Simulation summary

| Crystal | Symmetry | Functional | Cell volume (Z = 2) [Å³] |
|---|---|---|---|
| AgAu2Y2 | I4/mmm, #139 | DFT (r2SCAN) | 222.6 |